SrZnOSe in Pnma was studied in r²SCAN, where its C44 equals 38.4 GPa, its C55 equals 25.3 GPa and its C66 equals 18.3 GPa.
Ta₂W₂Mo in No. 107 (+1% uniaxial strain parallel to [100]) was studied in r²SCAN, where its softest optical mode frequency at q = 0 (negative if unstable) equals 93.89 cm⁻¹.
Within r2SCAN+rVV10, RbGdCdTe₃ in No. 63 is found to have a me* of 40.00 m_0.
Within r2SCAN+rVV10, LaSn₃ (110) on top of YP (100) is found to have a work of separation W_sep of 1.00 J/m^2, a smallest cross-interface atomic separation of 2.94 angstrom and a work function of the film minus that of the substrate of -0.681 eV.